When AlMn₆Nb₂Ti₃ [P3̄m1] is calculated with linear response in PBEsol, the electron-phonon coupling λ is 0.66.